Simulation summary

When a (110)-oriented surface of intermetallic Ti₃Ir₂Pt (space group P4/mmm) (8.1 Å slab) is calculated with r²SCAN, the surface energy per unit area is 2.30 J/m². We ran r²SCAN on a (001)-oriented surface of Li₄AlBO₂N₂ (space group Pmmn) and found that its surface energy per unit area is 0.97 J/m². We ran GGA-PBEsol on a (110)-oriented surface of ordered Hf₀.₅Ti₁.₅Pd (space group P4mm) (8.8 Å slab) and found that its surface energy per unit area is 2.12 J/m². We ran r²SCAN on a (100)-oriented surface of rubidium strontium chloride RbSrCl₃ (space group Pnma) and found that its surface energy per unit area is 0.29 J/m². We ran r²SCAN on a (001)-oriented surface of calcium titanium oxide Ca₂TiO₄ (space group I4/mmm) and found that its surface energy per unit area is 1.02 J/m². When a (110)-oriented surface of Mg₃Zn₁₂GeF₃₂ (space group Cmmm) is calculated with r²SCAN+rVV10, the surface energy per unit area is 0.68 J/m². When a (110)-oriented surface of B3 BeTe is calculated with r²SCAN, the surface energy per unit area is 0.45 J/m². We ran r²SCAN on the (112) surface of LiZnTiVN4 (space group I-4) and found that its surface energy per unit area is 1.76 J/m². We ran r²SCAN on a (100)-oriented surface of ZnAlSiN₃ (space group P2₁) and found that its surface energy per unit area is 2.11 J/m². When a (301)-oriented surface of erbium manganese oxide ErMnO₃ (space group Pnma) is calculated with r²SCAN (remark: may be polar), the surface energy per unit area is 1.39 J/m². We ran r²SCAN on a (20-21)-oriented surface of scandium copper aluminum silicide Sc₃CuAl₃Si₂ (space group P-62m) and found that its surface energy per unit area is 1.45 J/m². We ran r²SCAN+SOC on a (311)-oriented surface of intermetallic IrSn₂ (space group Fm-3m) (9.6 Å slab) and found that its surface energy per unit area is 1.23 J/m². We ran r²SCAN+rVV10 on a (0001)-oriented surface of neodymium ruthenium chloride NdRuCl (space group P-3m1) and found that its surface energy per unit area is 0.11 J/m². We ran r²SCAN on the (110) surface of SrPdPb (space group Pnma) and found that its surface energy per unit area is 0.73 J/m². We ran r²SCAN on the (10-14) surface of Ti2CrC3 (space group P63/mmc) and found that its surface energy per unit area is 2.74 J/m². When a (10-10)-oriented surface of zirconium aluminum nitride Zr₅Al₃N (space group P6₃/mcm) is calculated with r²SCAN, the surface energy per unit area is 1.73 J/m². We ran r²SCAN on a (101)-oriented surface of intermetallic ScPdGa (space group Pnma) and found that its surface energy per unit area is 1.31 J/m². We ran PET-MAD-S 1.6+D3(BJ) (machine-learned potential) on the (010) surface of Pb4AsI5 (space group C2/m) (8.9 Å film) and found that its surface energy per unit area is 0.31 J/m². We ran r²SCAN+rVV10 on the (001) surface of Rb4PbP2Se8 (space group Ibam) and found that its surface energy per unit area is 0.33 J/m². We ran r²SCAN+rVV10 on the (112) surface of Zn3Sn2P4Te (space group I-4m2) and found that its surface energy per unit area is 0.89 J/m². We ran r²SCAN+rVV10 on a (010)-oriented surface of C₆H₅Br₃Se (space group C2/c) (terminated by 2 H over 2 H, 4 C, C₂H₂, C₂H₂ and 4 C) and found that its surface energy per unit area is 0.12 J/m². We ran r²SCAN+rVV10 on the (001) surface of Rb2Cd5As4 (space group Cmcm) and found that its surface energy per unit area is 0.58 J/m². When a (100)-oriented surface of Nd₇S₆Cl₉ (space group P2/c) (terminated by half a layer of Cl over Cl and Nd) is calculated with r²SCAN+rVV10, the surface energy per unit area is 0.51 J/m². We ran r²SCAN on the (301) surface of Bi12GeO20 (space group I23) and found that its surface energy per unit area is 0.56 J/m².